First-principles data

compound	symmetry	system	functional	remark	result
RbTmO$_{2}$	R$\bar{3}$m, no. 166	missing Tm atom	r2SCAN with HSE06 band edges	-	non-4f unpaired-electron count for net charge +1 0.00; non-4f unpaired-electron count for net charge -2 1; non-4f unpaired-electron count for net charge -3 0.00
rhombohedral YOF	-	Gd dopant on an Y site	r2SCAN with HSE06 band edges	further charges may be stable	non-4f unpaired-electron count for net charge 0 0.00; non-4f unpaired-electron count for net charge -1 1
RbZnBe$_{3}$F$_{9}$	P$\bar{6}$c2, no. 188	Tb dopant on a Zn site	r2SCAN with HSE06 band edges	-	non-4f unpaired-electron count for net charge +1 0.00; non-4f unpaired-electron count for net charge 0 1; non-4f unpaired-electron count for net charge -1 0.00